Simulation summary

r2SCAN with HSE06 band edges run on Mg2ZnSeS2 in Cmc21, F on S's site (remark: further charges may be stable) finished: PL FWHM (300 K, hole capture, initial charge -1) = 0.58 eV
r²SCAN run on trigonal Ta2W in #164 finished: interband ε_2 at 3 eV = 18, interband ε_2 at 5 eV = 15
DFT-LDA run on tetragonal Mn3CoSn4 in #123 finished: density of states N(E) averaged over approximately E_F ± 0.2 eV = 0.762 states/eV per atom, spin polarisation near the Fermi level = -20.90 %, maximum site-projected spin moment = 3.434 Bohr magnetons
r2SCAN+rVV10 run on orthorhombic sodium tin bromide in #36 finished: m_e* along a = 0.32 mₑ, electron effective mass along c = 0.93 mₑ, electron mass parallel to the b-axis = 6.4 mₑ
r²SCAN run on V2Mn4Al3 in P-3m1, (11-20) surface finished: WF = 4.47 eV
DFT-LDA run on tetragonal PbHg2MgTe4 in #82 finished: mean atomic volume = 35.3 Å3/atom
r²SCAN run on orthorhombic Pt3Cu3Ga2 in #47 finished: D(E_F) = 0.23 per eV per atom
HSE run on trigonal BaMnTeO6 in #149 finished: computed direct band gap = 4.21 eV, computed band-gap energy (incl. SOC) = 4.20 eV
r²SCAN run on orthorhombic RbKBr2F2 in #63 finished: electron effective mass = 1.23 mₑ
r²SCAN run on rhombohedral Ca2TiTa2N5 in #160 finished: D_calc = 8.08 g/cm³, decomposition energy (negative if stable) = 56 meV per atom, energy of cohesion = 6.36 eV atom⁻¹, density of states at the Fermi energy = 0.26 per eV per atom
r²SCAN run on cubic Ba2LuAuO6 in #225 finished: D_calc = 8.562 g/cm³, average nearest-neighbor distance ⟨d_NN⟩ = 2.206 Å, lattice constant a = 8.321 Å, avg. NN distance at the Lu site (6 neighbors) = 2.159 Å
r²SCAN run on ScFe2Ge2 in I4/mmm finished: worst-axis resistivity scaling figure of merit ρ_0 × λ = 18.5 ×10⁻¹⁶ Ω m², charge-current spin polarization P_j = 51 %